## TiWZn (space group P4/nmm)
r²SCAN results
Fermi-level DOS projected onto Ti 3d orbitals (per eV per Ti atom): 1.33
Fermi-level DOS projected onto W 5d orbitals (per eV per W atom): 0.27
Fermi-level DOS projected onto Zn 3d orbitals (per eV per Zn atom): 0.021

## TlNiCoCl6 (space group P312)
r²SCAN+U+rVV10 results
VB effective density of states at 300 K: 3.1e+19 cm^-3
energy separation to the next valence band of the same spin: 0.47 eV
ΔE to VB top of opposite spin: 0.16 eV

## SrAuGa (space group Imm2)
r²SCAN results
net spin moment: 0.00 μB per atom

## Bi3Sb2Te2 (space group C2/m)
r²SCAN results
V/N: 35.7 Å³ per atom

## TlIn5Se7 (space group P21/m)
r²SCAN+rVV10 results
slope of E_g versus pressure: -89.9 meV/GPa
calculated derivative of the band gap with respect to ln V: 3.77 eV
calculated dE_g^dir/d ln V: 3.77 eV
incompressibility K: 42.0 GPa

## Cs4Au2HBr (space group P2/m)
r²SCAN+rVV10 shifted to the HSE06 gap results
long-wavelength refractive index: 1.89
high-frequency dielectric constant: 3.56
index of refraction at 589 nm: 1.99
Δn(λ → ∞): 0.006
birefringence at 589 nm: 0.016
constringence: 9.8

## Ba4TiP4 (space group P-43n), temp. 600 K
r²SCAN+rVV10 results
frequency ω at which the normalized cumulative κ_L reaches 50%: 27 cm⁻¹
frequency ω at which the normalized cumulative κ_L reaches 90%: 43 cm⁻¹

## BiGa2IrO8 (space group Cmmm)
r²SCAN results
electron effective mass along a: 1.3 m_e
electron effective mass along the b axis: 16 m_e
electron effective mass along the c axis: 28 m_e

## Sc2MoTc3 (space group P63/mmc)
r²SCAN results
net spin moment: 0.00 μB per atom

## MgPo(BO3)2 (space group R-3)
r²SCAN results
B 2p orbital occupancy per atom: 1.0
band center ε_2p − E_VBM of occupied B states: -4.82 eV
Po 6p orbital occupancy per atom: 1.6
band center ε_6p − E_VBM of occupied Po states: -5.17 eV
O 2p orbital occupancy per atom: 5.0
band center ε_2p − E_VBM of occupied O states: -3.22 eV

## CdAg (space group I41/amd)
HSE12s results
calculated electronic band gap: 0.00 eV
observed: CdAg (Pm-3m): band gap = 0 eV (metallic, no gap)

## HgCd2BeTe4 (space group I-42m)
G0W0 from r²SCAN (with r²SCAN's spin-orbit coupling added) results
calculated direct QP gap (G₀W₀+SOC): 1.48 eV
calculated energy of the minimum direct gap above E_g in G₀W₀ with SO coupling: 0.00 eV

## CaMnIn4S8 (space group R3m)
r²SCAN results
volume scaling exponent of the magnetic moment: 0.05
incompressibility K: 66.9 GPa

## V14Al (space group P42/mnm)
r²SCAN results
principal component of the electric field gradient at the aluminum site: 1.01 ×10²¹ V/m²
quadrupole asymmetry parameter for aluminum: 0.26
unsigned quadrupole coupling constant (QCC) of Al: 3.57 MHz
highest zero-field quadrupole resonance frequency of the Al nuclei: 1.06 MHz

## GdAl0.25Ga0.75O3 (space group Pnma), substitutionally disordered alloy
HSE06 results
calculated electronic band gap: 6.13 eV

## Cs2TlInBr4 (space group P2/m)
HSE06 results
calculated electronic band gap: 3.42 eV